DFT results

Al7P6Sb in R3m
functional: DFT (r2SCAN)
volume of the conventional unit cell (hexagonal axes, Z = 3): 908.0 Å³

Zr2CrMn2Fe in C2/m
functional: SOGGA
remark: doubtful
volume of the conventional unit cell: 167.4 Å³
number of formula units Z: 2
volume per atom: 13.95 Å³

Mg₈Ga₁₆Si₈SbAs₃₁ in Cm
functional: r²SCANh
volume of the conventional unit cell (128 atoms): 2964 Å³

RhPtAl₂ in P4/mmm
functional: DFT-PBEsol
volume of the conventional unit cell (4 atoms): 54.96 Å³